1. LaTaNbGe2 in I-4m2: DFT-r2SCAN Vzz(La) -9.69 ×10²¹ V/m², EFG asymmetry parameter η at the La site 0.00, abs(CQ) for La 48.3 MHz, highest La NQR frequency 10.3 MHz, Vzz(Ta) 9.75 ×10²¹ V/m², EFG asymmetry parameter η at the Ta site 0.00
2. Eu3Rh intermetallic in No. 62: DFT-r2SCAN Vzz(Rh) 4.17 ×10²¹ V/m², EFG asymmetry parameter η at the Rh site 0.61
3. BaTeF6 in No. 43: DFT-r2SCAN Vzz(Ba) -11.5 ×10²¹ V/m², EFG asymmetry parameter η at the Ba site 0.44, abs(CQ) for Ba 65.5 MHz, highest Ba NQR frequency 33.8 MHz, Vzz(Te) -39.1 ×10²¹ V/m², EFG asymmetry parameter η at the Te site 0.06
4. MgPd2Ga5 intermetallic in No. 71: DFT-r2SCAN Vzz(Mg) 2.14 ×10²¹ V/m², EFG asymmetry parameter η at the Mg site 0.60, abs(CQ) for Mg 10.3 MHz, highest Mg NQR frequency 2.92 MHz, Vzz(Pd) 5.25 ×10²¹ V/m², EFG asymmetry parameter η at the Pd site 0.82
5. CaRh2Ga2 intermetallic in No. 139: DFT-r2SCAN Vzz(Ga) 2.02 ×10²¹ V/m², EFG asymmetry parameter η at the Ga site 0.00, abs(CQ) for Ga 8.34 MHz, highest Ga NQR frequency 4.17 MHz
6. bismuth tin sulfide BiSn4S7 in No. 8: r2SCAN+rVV10 Vzz(Bi) -12.4 ×10²¹ V/m², EFG asymmetry parameter η at the Bi site 0.47, abs(CQ) for Bi 127 MHz, highest Bi NQR frequency 20.7 MHz
7. gadolinium thorium boride GdThB8 in No. 65: DFT-r2SCAN Vzz(Gd) -5.65 ×10²¹ V/m², EFG asymmetry parameter η at the Gd site 0.93, abs(CQ) for Gd 174 MHz, highest Gd NQR frequency 98.5 MHz, Vzz(Th) 18.6 ×10²¹ V/m², EFG asymmetry parameter η at the Th site 0.48
8. InGa2 intermetallic in No. 65: DFT-r2SCAN Vzz(In) -1.80 ×10²¹ V/m², EFG asymmetry parameter η at the In site 0.05, abs(CQ) for In 33.7 MHz, highest In NQR frequency 5.61 MHz